Simulation summary

| Compound | Space group | System | Functional | Remark | Migration barrier (within the (0 0 1) plane) [eV] |
|---|---|---|---|---|---|
| bulk 2H-molybdenum disulphide | P6₃/mmc | Agᵢ diffusion, q = +1 | r2SCAN meta-GGA | - | 0.49 |
| gallium(III) nitride | - | V_{Ga}-mediated In_{Ga} diffusion, q = -3 | HSE06 hybrid DFT | this method missed its lab check | 2.20 |